With r2SCAN+D4, we obtain for H3P3O2Cl8 (P1) a calculated density of 1.79 g/cm3.
With r2SCAN+rVV10, we obtain for the magnesium indium telluride MgIn2Te4 (I-42m) a calculated density of 5.17 g/cm3, an energy relative to competing phases of -7 meV/atom and an E_coh of 3.05 eV per atom. As measured, it has a density of 5.39 g/cm³ (β-Cu2HgI4 type).
Calculations on the calcium copper zinc phosphide Ca2CuZn2P3 (P63/mmc) with r2SCAN yield a calculated density of 4.07 g/cm3, an energy relative to competing phases of -1 meV/atom and an E_coh of 3.55 eV per atom.
With r2SCAN+rVV10, we obtain for GdO(OH) (Pmn21) a calculated density of 7.01 g/cm3, an energy relative to competing phases of 31 meV/atom and an E_coh of 5.88 eV per atom.
With r2SCAN, we obtain for delafossite CuAlO2 (R-3m) a calculated density of 5.14 g/cm3, an energy relative to competing phases of -29 meV/atom and an E_coh of 5.58 eV per atom. Experimentally, CuAlO2 (R-3m) has a density of 5.104 g/cm³ (rhombohedral, X-ray).
Calculations on Tl2CuNbTe4 (C2) with r2SCAN+rVV10 yield a calculated density of 6.97 g/cm3, an energy relative to competing phases of 55 meV/atom and an E_coh of 3.53 eV per atom.
With r2SCAN, we obtain for K2CuP (Cmcm) a calculated density of 2.76 g/cm3, an energy relative to competing phases of -28 meV/atom and an E_coh of 2.68 eV per atom.
With r2SCAN, we obtain for the copper niobium sulfide Cu2Nb3S6 (Cm) a calculated density of 5.12 g/cm3, an E_coh of 5.16 eV per atom and a D(EF) of 0.266 per eV per atom.
With r2SCAN+rVV10, we obtain for the thallium tin iodide Tl6SnI10 (R3) a calculated density of 6.59 g/cm3, an energy relative to competing phases of 21 meV/atom and an E_coh of 2.50 eV per atom.
Calculations on AgVF6 (R-3) with r2SCAN+U yield a calculated density of 4.06 g/cm3 and an energy relative to competing phases of -51 meV/atom.
Calculations on cotunnite-type PbF2 with r2SCAN+rVV10 yield a calculated density of 8.71 g/cm3, an energy relative to competing phases of -205 meV/atom and an E_coh of 4.19 eV per atom. Experiment gives it a density of 8.24 g/cm³ (α, orthorhombic) and a cohesive energy of 244.2 kcal/mol (PbCl2 type).
Calculations on the lithium copper hafnium sulfide Li2Cu2HfS4 (Pma2) with PBE yield a calculated density of 4.00 g/cm3 and an E_coh of 4.21 eV per atom.
With PBEsol, we obtain for the scandium cobalt phosphide ScCo4P2 (P42/mnm) a calculated density of 7.06 g/cm3 and a D(EF) of 0.94 per eV per atom.
Calculations on CuPuO2(OH)4·2H2O (P1) with r2SCAN+rVV10 yield a calculated density of 4.93 g/cm3, an energy relative to competing phases of 38 meV/atom and an E_coh of 4.11 eV per atom.
With r2SCAN, we obtain for the Sc-Be compound ScBe (Pm-3m) a calculated density of 2.80 g/cm3, an energy relative to competing phases of 66 meV/atom, an E_coh of 3.97 eV per atom and a D(EF) of 0.69 per eV per atom.
With PBE, we obtain for the lead palladium oxide PbPdO2 (Imma) a calculated density of 9.11 g/cm3, an energy relative to competing phases of -19 meV/atom, an E_coh of 4.02 eV per atom and a D(EF) of 0.05 per eV per atom.
Calculations on the rubidium sodium molybdenum chloride Rb2NaMoCl6 (P-6m2) with r2SCAN yield a calculated density of 2.95 g/cm3, an energy relative to competing phases of 40 meV/atom and an E_coh of 3.41 eV per atom.
Calculations on the cesium mercury sulfide CsHgS (I4/mmm) with r2SCAN yield a calculated density of 4.25 g/cm3.
With r2SCAN+rVV10, we obtain for HfZrBr4Cl4 (P2/c) a calculated density of 4.08 g/cm3, an energy relative to competing phases of 15 meV/atom and an E_coh of 4.25 eV per atom.
Calculations on the Lu-Pt-Sn compound LuPtSn (F-43m) with r2SCAN yield a calculated density of 11.69 g/cm3, an energy relative to competing phases of 11 meV/atom, an E_coh of 5.54 eV per atom and a D(EF) of 0.82 per eV per atom.
With PBEsol, we obtain for rock-salt ZrN (Fm-3m) (+2.4% biaxial strain in the (001) plane) a calculated density of 7.135 g/cm3, a ⟨dNN⟩ of 2.254 Å, a shortest bond length from N to its first coordination sphere of 2.254 Å, a longest N–neighbour distance in the first coordination sphere of 2.331 Å and a perpendicular strain ε⊥ along the (001) normal of -0.966 %. As measured, unstrained ZrN (Fm-3m) has a density of 7.32 g/cm³ (theoretical density).
Calculations on TaNbC (P3m1) with r2SCAN yield a calculated density of 11.33 g/cm3, a ⟨dNN⟩ of 2.191 Å, a unit-cell parameter a of 3.121 Å, a c of 4.963 Å and an average distance from the Nb site to its 3 nearest neighbors of 2.203 Å.
With vdW-DF3-opt2, we obtain for Rb2SnBr5Cl (Cm) a calculated density of 4.15 g/cm3 and an energy relative to competing phases of 3 meV/atom.
Calculations on BaPdH2 (I4/mcm) with PBEsol yield a calculated density of 6.73 g/cm3 and a D(EF) of 0.12 per eV per atom.
With r2SCAN, we obtain for the molybdenum manganese phosphide MoMnP (Pnma) a calculated density of 7.92 g/cm3, an energy relative to competing phases of 9 meV/atom, an E_coh of 4.59 eV per atom and a D(EF) of 0.45 per eV per atom.
Calculations on ErCoGe2 (Cmcm) with r2SCAN yield a calculated density of 9.00 g/cm3, an energy relative to competing phases of 24 meV/atom and a D(EF) of 0.41 per eV per atom.
Calculations on CaHf(H2PO2)6 (R-3) with r2SCAN yield a calculated density of 2.53 g/cm3 and an E_coh of 4.37 eV per atom.
Calculations on the cesium magnesium zinc phosphide CsMg2Zn2P3 (P4/mmm) with r2SCAN yield a calculated density of 3.62 g/cm3, an energy relative to competing phases of 42 meV/atom and an E_coh of 2.75 eV per atom.
With r2SCAN, we obtain for the Y-Tl compound Y2Tl3 (Fdd2) (no spin) a calculated density of 9.75 g/cm3, an E_coh of 3.30 eV per atom and a D(EF) of 0.66 per eV per atom.
With r2SCAN+U, we obtain for the scandium vanadium fluoride Sc3V2F15 (Pm) a calculated density of 2.68 g/cm3.
Calculations on the thallium copper oxide Tl2Cu3O4 (C2/m) with r2SCAN+rVV10 yield a calculated density of 8.03 g/cm3, an energy relative to competing phases of 158 meV/atom and an E_coh of 3.77 eV per atom.
Calculations on the Ti-Mo-Al compound Ti4MoAl5 (P4/m) with r2SCAN yield a calculated density of 4.44 g/cm3, an E_coh of 4.64 eV per atom and a D(EF) of 0.63 per eV per atom.